Fe3PdN (space group Pm-3m) / DFT (PBEsol) / spin-resolved plasma frequency (majority channel) 3.2 eV / N(EF) for majority spin 0.17 per eV per atom / EPC constant λ (majority spin) 0.51 / λtr (majority spin) 0.53 / spin-resolved plasma frequency (minority channel) 2.5 eV / minority-spin electronic density of states N_↓(EF) 0.55 per eV per atom
Ni8 Sn1 (space group I4/mmm) / PBEsol+DMFT / largest long-lived d-shell local moment in the paramagnetic state 0.241 μB / largest instantaneous d-shell magnetic moment 1.024 μB / quasi-particle mass in units of the bare band mass 2.004